Q: What does r2SCAN+rVV10 give for tetragonal Ce₂Co₃P₂N₂ in I4mm, No. 107?
A: The cell volume V is 239.0 Å³ and the number of atoms in the cell is 18.